ordered Sr$_{0.5}$Ca$_{1.5}$Ge [Pmc2$_{1}$], La$_{\mathrm{Sr}}$ center, in the growth limit that most favours this defect
functional: r2SCAN with HSE06 band edges
defect formation enthalpy with the Fermi energy at midgap: -0.09 eV

BaPtTeO6 [P312]
functional: Boltzmann equation in r2SCAN
fraction of the phonon thermal conductivity carried by interband tunneling at 300 K (r2SCAN BTE): 1.64 %
lattice thermal conductivity anisotropy ratio κ$_{max}$/κ$_{min}$ at 300 K (BTE, r2SCAN): 2.50
r2SCAN BTE phonon thermal conductivity κ$_{ph}$ in the direction of poorest heat conduction at 300 K: 4.18 W/mK
average frequency-normalised phonon linewidth at 300 K (Boltzmann transport, r2SCAN): 0.77 %
Tr(κ$_{L}$)/3 (r2SCAN, T = 300 K): 8.36 W/mK